Simulation summary

Q: What does r2SCAN give for Cr5Rh6Ir (Immm)?
A: The average Bader charge of Cr is 0.85 e, the average Bader charge of Rh is -0.62 e and the average Bader charge of Ir is -0.53 e.

Task: estimate the r2SCAN result for GdMgTl2 (No. 123).
Answer: calculated density 9.68 g/cm3, signed distance to the hull of all other phases (positive above) -13 meV atom⁻¹, E_coh per atom 2.80 eV/atom and D(EF) 0.35 per eV per atom

Task: estimate the r2SCAN+rVV10 result for a sheet of MnS2 (R-3m) (2 layers).
Answer: cleavage energy 0.2 J/m^2

Q: What does r2SCAN give for Ca2NiAgN (No. 123)?
A: The electric field gradient Vzz at Ca is -5.63 ×10²¹ V/m², the (Vxx − Vyy)/Vzz at the Ca site is 0.05, the magnitude of the Ca quadrupole coupling constant is 5.55 MHz, the maximum calcium nuclear quadrupole resonance (NQR) frequency is 1.19 MHz, the electric field gradient Vzz at Ni is -2.40 ×10²¹ V/m² and the (Vxx − Vyy)/Vzz at the Ni site is 0.00.

Q: What does HSE06 give for a (101)-cut slab of LaPd4In2 (about 9 Å thick (on the ordered crystal's own axes))?
A: The theoretical bandgap is 0.0 eV.

Task: estimate the rMGGAC result for Cr3NbHf2N6 (No. 156) (at 5 GPa).
Answer: net magnetic moment μ 0.6 μB per atom

Task: estimate the r2SCAN+rVV10 result for Fm-3m NiSi2(110) on P63mc ZnO(11-20), fit 3 (remark: this method failed a lab check: work of separation).
Answer: work of separation per unit area 1.42 J/m^2

Q: What does r2SCAN give for BaPdCuGe2 (No. 119)?
A: The density of states at the Fermi level is 0.56 per eV per atom.